Computed values

| Compound | Symmetry | Functional | Remark | Result |
|---|---|---|---|---|
| CuAg2SbS4 | I-42m | r2SCANh | - | conventional cell volume (16 atoms) 357.9 Å³; volume per atom 22.37 Å³ |
| BaSrZr2O6 (barium strontium zirconium oxide) | I-42m | DFT-PBE | - | conventional cell volume 297.3 Å³; number of formula units Z 2 |
| rock-salt SnSb | - | DFT-PBE | - | conventional cell volume (8 atoms) 237.1 Å³; volume per atom 29.63 Å³ |
| Co-Pt compound CoPt | Pmma | EAM (force field) | not the ground state | conventional cell volume 50.87 Å³; number of atoms in the cell 4; volume per atom 12.72 Å³ |
| LuH2S2Cl | P2_1/m | r2SCAN+rVV10 | - | conventional cell volume 209.3 Å³; number of formula units Z 2 |
| Al3As2Sb | P3m1 | DFT (LDA) | - | conventional cell volume (Z = 1) 145.6 Å³ |
| D019 TiCo3 | P63/mmc | DFT (r2SCAN) | - | conventional cell volume (Z = 2) 93.12 Å³ |
| Ga4Al3P3Sb4 | R3m | DFT (r2SCAN) | - | conventional cell volume (hexagonal axes, Z = 3) 1061 Å³; volume per atom 25.26 Å³ |
| PbSnSeTe | P21/m | hybrid DFT (HSE06) | - | conventional cell volume (8 atoms) 246.2 Å³ |
| RbCs3OI2 | Immm | PET-OMat-S (machine-learned potential) | - | conventional cell volume 664.6 Å³; number of atoms in the cell 14; volume per atom 47.47 Å³ |
| UMn4P2 (uranium manganese phosphide) | P4_2/mnm | DFT (r2SCAN) | - | conventional cell volume 210.7 Å³; number of formula units Z 2 |
| Sn2Ge7Si2 | P42/ncm | HSEsol | - | conventional cell volume (Z = 4) 1056 Å³ |
| CeThO4 | P4/mmm | r2SCAN+rVV10 | - | conventional cell volume (Z = 1) 83.58 Å³ |
| AuIrF8 (gold iridium fluoride) | C2 | DFT (r2SCAN) | - | conventional cell volume 300.2 Å³; number of formula units Z 2 |
| GaIn2BAs4 | Pmm2 | HSEsol | - | conventional cell volume 177.9 Å³; number of atoms in the cell 8 |
| Mo-Mn-Ni compound MoMnNi6 | P-6m2 | DFT (r2SCAN) | - | conventional cell volume 90.90 Å³; number of atoms in the cell 8 |
| ZrTaGe2 (zirconium tantalum germanide) | P4/mmm | DFT-PBE | - | conventional cell volume (Z = 1) 77.22 Å³ |
| U2Co3BeSi4 (uranium cobalt beryllium silicide) | P-4m2 | DFT (r2SCAN) | - | conventional cell volume 143.7 Å³; number of formula units Z 1 |
| MnScF7 | Imma | r2SCAN+U | - | conventional cell volume (36 atoms) 515.2 Å³ |
| LaY2TiO (lanthanum yttrium titanium oxide) | P4/mmm | DFT (r2SCAN) | - | conventional cell volume 115.0 Å³; number of atoms in the cell 5 |
| S8O | Pca2_1 | rev-vdW-DF2 | - | conventional cell volume 837.0 Å³; number of formula units Z 4; volume per atom 23.25 Å³ |
| NbWO4 (niobium tungsten oxide) | I-4m2 | PET-OMAD-S (machine-learned potential) | - | conventional cell volume (12 atoms) 135.0 Å³ |
| rock-salt CaO | - | DFT (r2SCAN) | - | conventional cell volume (8 atoms) 111.2 Å³ |
| In4V2O7 (indium vanadium oxide) | P-3m1 | DFT-PBE | - | conventional cell volume 238.8 Å³; number of formula units Z 1 |
| Au-Cu-Ag-In compound AuCu2Ag4In2 | Cm | DFT-PBEsol | - | conventional cell volume 297.0 Å³; number of atoms in the cell 18 |
| ScOF | Pmn2_1 | DFT (r2SCAN) | - | conventional cell volume (6 atoms) 75.54 Å³ |
| Mg-Pt-Ga compound MgPtGa | F-43m | DFT (r2SCAN) | - | conventional cell volume (Z = 4) 222.0 Å³ |
| MgZn5Se6 (magnesium zinc selenide) | R32 | LAK | - | conventional cell volume (hexagonal axes) 890.7 Å³; number of formula units Z 3 |
| Cs4PtO4 (cesium platinum oxide) | C2/m | SevenNet-0 (machine-learned potential) | - | conventional cell volume 470.9 Å³; number of atoms in the cell 18; volume per atom 26.16 Å³ |
| Zr3SiO8 | I-42m | hybrid DFT (HSE06) | - | conventional cell volume 255.4 Å³; number of atoms in the cell 24 |
| Ruddlesden-Popper ZrBa2O4 | I4/mmm | DFT-PBE | - | conventional cell volume (14 atoms) 243.3 Å³ |
| double perovskite YNaCs2F6 | - | hybrid DFT (HSE06) | - | conventional cell volume 757.6 Å³; number of atoms in the cell 40 |